With PBEsol+SOC, we obtain for Rb2MnF5Br (space group I4mm, tetragonal) (remark: another spin order may be lower) a total spin moment of 3.00 μB per formula unit.

Calculations on CoPt3Ni2Ta3 (space group Imm2, orthorhombic) with r2SCAN (remark: another spin order may be lower) yield a total spin moment of 2.71 μB per formula unit.